With r2SCAN+rVV10, we obtain for NaPbTiRuO6 in F-43m, No. 216 a net moment of 0.00 μB/formula unit. Calculations on Bi2TeS2 in R3m, No. 160 with r2SCAN+rVV10 yield a net moment of 0.00 μB/formula unit. Calculations on TcAg2Zn in P4/nmm, No. 129 with r2SCAN yield a net moment of 0.00 μB/formula unit. Calculations on Mn5Ga2O8 in I-42m, No. 121 with r2SCAN+U yield a net moment of 0.00 μB/formula unit. Calculations on KCu2MnCl8 in P-1, No. 2 with r2SCAN+U+rVV10 yield a net moment of 0.00 μB/formula unit. With r2SCANh, we obtain for Na4RuIr3Ge4 in P-42m, No. 111 a net moment of 0.00 μB/formula unit. With PBE, we obtain for SmCrO3 in R-3c, No. 167 (remark: 4f moments left out) a net moment of 0.00 μB/formula unit. With PBEsol, we obtain for CrRu3B8 in Pmm2, No. 25 a net moment of 0.00 μB/formula unit. Calculations on NbMoMn3P5 in P-6m2, No. 187 with r2SCAN+rVV10 yield a net moment of 0.00 μB/formula unit. Calculations on FeZrSbO6 in P312 with HSE06 yield a net moment of 0.00 μB/formula unit. Calculations on AlAsO3 in P6322, No. 182 with r2SCAN+rVV10 yield a net moment of 0.00 μB/formula unit. With r2SCAN, we obtain for Ti3WAu2 in P4/mmm (remark: doubtful; another spin order may be lower) a net moment of 1.32 μB/formula unit. Calculations on Pb2HfMnO6 in P4mm with r2SCAN (remark: another spin order may be lower) yield a net moment of 3.03 μB/formula unit. Calculations on Al2Ti2S7 in P-3m1, No. 164 with vdW-DF3-opt2 yield a net moment of 0.00 μB/formula unit. Calculations on KNiSiO4 in P63 with r2SCAN yield a net moment of 0.00 μB/formula unit. Calculations on SrCr3Ga5 in P4/nmm, No. 129 with r2SCAN (remark: the magnetic order is undecided) yield a net moment of 0.00 μB/formula unit. Calculations on Ba4Bi2N in I4/mmm, No. 139 with r2SCAN+rVV10 yield a net moment of 0.69 μB/formula unit. With revPBE+D3, we obtain for hercynite (FeAl2O4) (remark: D3 may have made this false; in its own antiferromagnetic order) a net moment of 0.00 μB/formula unit. Calculations on W6Ni7 in R-3m, No. 166 with r2SCAN (remark: the magnetic order is undecided) yield a net moment of 3.04 μB/formula unit. With r2SCAN, we obtain for NaAgIn4Pb in P4/mmm, No. 123 a net moment of 0.00 μB/formula unit. Calculations on Bi3InSn2Se8 in C2/m, No. 12 with r2SCAN+rVV10 yield a net moment of 0.00 μB/formula unit. Calculations on Pd2Cd in R-3m, No. 166 with rev-vdW-DF2 yield a net moment of 0.00 μB/formula unit. Calculations on CsDyS2 in P63/mmc with r2SCAN+rVV10 (remark: 4f moments left out) yield a net moment of 0.00 μB/formula unit. Calculations on MgMn2Hg2Te5 in Cm with WC (remark: another spin order may be lower) yield a net moment of 10.0 μB/formula unit. Calculations on ZnCoS2 in P-4m2, No. 115 with rVV10 yield a net moment of 0.00 μB/formula unit. Calculations on GdPdSn2 in P4/nmm with PBEsol (remark: another spin order may be lower) yield a net moment of 7.06 μB/formula unit. With HSEsol, we obtain for pyrite-type RhSe2 in Pa-3 a net moment of 0.00 μB/formula unit. With r2SCAN+rVV10, we obtain for ZnInO(PO4) in Pnnm a net moment of 0.00 μB/formula unit. With r2SCAN+rVV10, we obtain for SnTeO5 in P21/c, No. 14 a net moment of 0.00 μB/formula unit. Calculations on YZr2Co9 in R3m, No. 160 with r2SCAN yield a net moment of 11.35 μB/formula unit. Calculations on HfPtZn2 in F-43m with r2SCAN yield a net moment of 0.00 μB/formula unit. Calculations on NiRh2O4 in Fd-3m, No. 227 with LDA+U (remark: not the ground state) yield a net moment of 0.00 μB/formula unit.